Simulation summary

We ran r2SCAN+U on MnO(OH) in Pnma (at 300 K) and found that its phonon frequency below which 50% of the heat is carried for a grain size of 100 nm is 142 cm-1 and its phonon frequency below which 90% of the heat is carried for a grain size of 100 nm is 299 cm-1.
We ran r2SCAN+U on Ni9O10 in P-1 (at 600 K) and found that its phonon frequency below which 50% of the heat is carried for a grain size of 100 nm is 99 cm-1 and its phonon frequency below which 90% of the heat is carried for a grain size of 100 nm is 223 cm-1.
We ran r2SCAN on MgTiTeO6 in P-31c (at 600 K) and found that its phonon frequency below which 50% of the heat is carried for a grain size of 100 nm is 85 cm-1 and its phonon frequency below which 90% of the heat is carried for a grain size of 100 nm is 275 cm-1.
We ran r2SCAN on ScMg₂BiO₆ in R3 (at 600 K) and found that its phonon frequency below which 50% of the heat is carried for a grain size of 100 nm is 76 cm-1 and its phonon frequency below which 90% of the heat is carried for a grain size of 100 nm is 222 cm-1.